With PBEsol+DMFT, we obtain for Al<sub>2</sub>CuTi (P4/mmm) a largest local d moment surviving at long times in the paramagnet of 0.160 μ_B, a highest instantaneous on-site magnetic moment of the d electrons of 1.675 μ_B and a ratio of the quasiparticle effective mass to the band mass of 1.142. With PBEsol+DMFT, we obtain for nickel disulfide (P-3m1) a largest local d moment surviving at long times in the paramagnet of 0.068 μ_B, a highest instantaneous on-site magnetic moment of the d electrons of 1.034 μ_B and a ratio of the quasiparticle effective mass to the band mass of 1.103.